Simulation summary

PbGaAlS4 in P4/nbm; LDA; unit cell volume (14 atoms) 306.4 Å³
half-Heusler TiIrAs; PET-OMAD-S+D3(BJ) (machine-learned potential); volume of the unit cell 197.7 Å³; number of atoms in the cell 12; volume per atom 16.47 Å³
CsAu5Ga8 in P4/mmm; r2SCAN+rVV10; volume of the unit cell (Z = 2) 599.5 Å³
MoCoRh5Ga in Pmmm; HSEsol; volume of the conventional unit cell 103.7 Å³; number of formula units Z 1; volume per atom 12.97 Å³
SrZnS2 in Cmc21; r²SCAN; unit cell volume (160 atoms) 3790 Å³
Au4InBi in F-43m; r²SCAN; cell volume V (Z = 4) 502.3 Å³
Li2PbCl4 in I-42d; r²SCAN; unit cell volume 655.8 Å³; number of atoms in the cell 28
Ti2ZnN in C2/m; r²SCAN; volume of the conventional unit cell (Z = 4) 207.0 Å³; volume per atom 12.94 Å³
NaCo9Si4 in I4/mcm; r²SCAN; volume of the conventional unit cell 670.3 Å³; number of atoms in the cell 56
Ta3TeSe5 in Cm; rVV10; volume of the conventional unit cell (Z = 2) 425.9 Å³
SiO2 (silica) in Pna21; r²SCAN; volume of the conventional unit cell (12 atoms) 176.2 Å³
Si3GeO8 in C2; rigid-ion Morse (force field); cell volume V 347.6 Å³; number of formula units Z 2